DFT-PBEsol gives MnFePtAl (space group F-43m) (remark: without LO-TO splitting) a top zone-centre optical mode of 321 1/cm.
DFT-PBEsol predicts that Li4CuNCl2 (space group Immm) (remark: doubtful) has a direction-averaged optical dielectric constant of 4.548 and a zero-frequency electronic refractive index (directional average) of 2.133.
vdW-DF3-opt2 predicts that Tl2Ge4S5 (space group P2_1/c) has a computed direct band gap of 0.48 eV.
r2SCAN+rVV10 predicts that C10H13ClN6O3 (space group P-1) has a V/N of 9 Å^3/atom.
BLYP+D3(BJ) gives cubic SrSnO3 (space group Pm-3m) (under biaxial strain of -1.5% in the (111) plane) (remark: doubtful) a m_h* (harmonic average over directions) of 1.084 m₀.
DFT-r2SCAN predicts that Sc3Ni2Ga (space group P4/mmm) (remark: metallic, and in good metals electrons carry most of the heat) has a κ_el at 300 K from the Wiedemann–Franz relation of 32 W m⁻¹ K⁻¹, a bulk/shear modulus ratio of 2.22, a speed of sound (longitudinal) of 5.58 km s⁻¹, a S-wave velocity V_S of 2.96 km s⁻¹, an average sound velocity of 3.31 km s⁻¹, a T_D of 386 K and a minimum lattice thermal conductivity κ_min of 0.98 W m⁻¹ K⁻¹.
DFT-r2SCAN gives cubic BaMoO3 a Poisson's ratio (Hill) of 0.277, a longitudinal sound velocity v_l (polycrystalline) of 6.822 km s⁻¹, a speed of sound (shear waves, polycrystal) of 3.788 km s⁻¹ and a Debye characteristic temperature from elastic data of 531.8 K.
DFT-r2SCAN predicts that the (10-10) face of Ba3N (space group P6_3/mcm) (remark: on (10−10), next to Ba) has a r2SCAN N2* dissociation barrier of 2.10 eV, an activation barrier E_a for dissociative adsorption of N2(g) calculated with the r2SCAN functional of 1.12 eV, a final-state energy for N2 dissociation onto adjacent sites (r2SCAN) of 0.17 eV and a N2 dissociation TS energy (r2SCAN) of 1.124 eV.
DFT-r2SCAN predicts that ordered HfAs0.5P0.5 (space group R3m) has an intraband plasma frequency of 1.40 eV, an rms band velocity at the Fermi level of 3.52 ×10⁵ m/s, a bulk resistivity × electron mean free path of 94.1 ×10⁻¹⁶ Ω m², a minimum plasma frequency of 0.99 eV, a maximum plasma energy ħω_p of 1.56 eV and a ρλ product along the best axis of 75.8 ×10⁻¹⁶ Ω m².
SevenNet-l3i5 (machine-learned potential) gives LaBrClI (space group Pm) a softest optical mode frequency at q = 0 (negative if unstable) of 49.75 1/cm.
r2SCAN+rVV10 gives Au(001) on NiGe(011) (MnP structure) an ideal work of separation (W_sep) of 2.25 J/m^2, a work of adhesion (lesser of the work of separation and twice the metal surface energy) of 2.25 J/m^2, a wetting angle of 52 ° and an interlayer distance at the interface of 1.68 Å.
DFT-PBEsol predicts that SrTlB2O6 (space group R-3) has a bulk modulus of 90 GPa.
DFT-r2SCAN gives Hf2Ti19Al39 (space group Pmmm) a bulk modulus of 117 GPa.
r2SCAN+rVV10 predicts that C13H9N3O (space group Cc) has a nearest-neighbour bond length d(H–O) of 0.99 Å, a nearest-neighbour bond length d(C–H) of 1.08 Å, a nearest-neighbour bond length d(C–N) of 1.16 Å, a nearest-neighbour spacing d(N–N) of 1.27 Å, a nearest-neighbour bond length d(C–O) of 1.34 Å and a nearest-neighbour spacing d(C–C) of 1.37 Å.
DFT-r2SCAN gives GaZr4N3 (space group P63/mmc) a mean force-constant self-term for Ga of 86 N/m, a mean force-constant self-term for Zr of 234 N/m and a mean force-constant self-term for N of 196 N/m.
DFT-PBEsol gives B19 TiPt (space group Pmma) a softest optical mode frequency at q = 0 (negative if unstable) of 71.30 1/cm.
OFR2 gives Sc2TiNbGe2 (space group P-4m2) (remark: doubtful: it includes the strain energy of another functional's geometry) an E_form of -0.7 eV atom⁻¹.
DFT-r2SCAN predicts that Pb3Ni3O11 (space group Pn-3) has an E_form of -0.9 eV atom⁻¹.
DFT-r2SCAN predicts that Y3Ge2Se (space group Immm) has a principal component of the electric field gradient at the germanium site of 3.59 ×10²¹ V/m², an EFG asymmetry parameter η at the Ge site of 0.56, a Ge quadrupolar coupling magnitude of 17.0 MHz, a frequency of the uppermost Ge NQR line of 2.76 MHz, a principal component of the electric field gradient at the selenium site of -1.50 ×10²¹ V/m² and an EFG asymmetry parameter η at the Se site of 0.07.
r2SCAN+rVV10 predicts that TlPdSe (space group C2/m) has an imaginary part of the interband dielectric function at 3 eV of 11 and an imaginary part of the interband dielectric function at 5 eV of 6.2.
DFT-PBEsol predicts that LaRuPbSi (space group P2_1/m) (under uniaxial strain of +2% in the [010] direction) has a computed VBM–CBM gap of 0.0 eV.
DFT-r2SCAN predicts that V8Pt (space group I4/mmm) has an E_form of -0.2 eV atom⁻¹.
DFT-r2SCAN gives Ni2ZnP2 (space group C2/m) a real part of the dielectric function at 633 nm of 5.6 and an ε″(633 nm) of 20.
DFT-r2SCAN gives NaLa2TaS4O2 (space group P1) an E_form of -2.4 eV atom⁻¹.
DFT-r2SCAN predicts that LaZrOSe2 (space group C2/m) has a magnetic moment per atom of 0.0 Bohr magnetons per atom.
r2SCAN+rVV10 gives KMnScTe3 (space group Cmcm) a maximum spin moment within an atomic sphere of 4.17 Bohr magnetons.
DD-RSH-CAM with spin-orbit coupling gives Zn2Ti3O8 (space group P2_1) a computed bandgap difference (lowest direct − fundamental, DD-RSH-CAM) of 0.00 eV.
optB88-vdW predicts that Zr2Sn3S10 (space group P-3m1) has a m_e* of 0.65 m₀.
DFT-HSE06 gives SiSe (space group Cmc2_1) a computed VBM–CBM gap of 0.9 eV.
DFT-HSE06 gives BeCN2 (space group I-4m2) (P = 2.5 GPa) a lattice parameter a of 2.947 Å, a lattice constant c of 8.532 Å, a crystal density of 2.198 g cm⁻³, an avg. NN distance r_NN of 1.347 Å, a minimum first-shell distance around Be of 1.735 Å and a maximum distance from Be to its first-shell neighbors of 1.735 Å.
r2SCAN+rVV10 predicts that Ca5As2 (space group P-1) has a magnetic moment per atom of 0.0 Bohr magnetons per atom.
r2SCAN+U shifted to the HSE06 gap predicts that CaTiV(PO4)3 (space group Cc) has a refractive index along the b axis at 589 nm of 1.80, a refractive index n along [100] at λ = 589 nm of 1.82 and an index of refraction at 589 nm for light polarized perpendicular to the ab-plane of 1.90.